DFT results

HSE06 run on m-HfO₂, W atom occupying a Hf lattice site neighboring a S atom occupying an O lattice site (W(Hf)–S(O)) (remark: S_O–W_Hf(+8) may not be converged; the host may rearrange around S_O–W_Hf(+8); S_O(+8) may not be converged; a level of S_O–W_Hf may be missing) finished: binding energy (positive if they attract) (Fermi level at the host's own trapped hole's level) = -2.67 eV
r2SCAN run on SrTl₃ in Pm3̄m finished: plasma frequency = 7.16 eV, rms Fermi velocity = 10.4 ×10⁵ m/s, resistivity times mean free path = 10.2 ×10⁻¹⁶ Ω m²
HSE06 run on LaRhAsF(101) surface in P4/nmm, film thickness 3.6 Å finished: calculated smallest direct gap = 0.934 eV
r2SCAN run on BaRhPdSn2 in I-4m2 finished: width of hyperbolic range = 0.00 eV, mean interband ε2 from 800 to 2500 nm = 19
HSE06 run on KTiSn₂Cl₈ in P2/m finished: sizes of the largest moments within atomic spheres (Ti) = 0.82 μB
r2SCAN+rVV10 shifted to the HSE06 gap run on KAuThSe₃ in Cmcm finished: refractive index at 589 nm (along a) = 2.89, refractive index at 589 nm (along b) = 2.63, refractive index at 589 nm (along c) = 2.87
r2SCAN+rVV10 run on interface between Ni(111) and polar orthorhombic hafnia-type ZrO₂(110) (remark: this method failed a lab check: a work of adhesion's change between two substrates) finished: work of separation = 1.83 J/m², work of adhesion (at most twice the metal's surface energy) = 1.83 J/m², contact angle = 105 degrees [experimental value: Ni on ZrO2: work of adhesion = 0.9 J/m² (liquid metal)]
r2SCAN run on Sc₃InO in Pm3̄m finished: formation energy = -1.6 eV/atom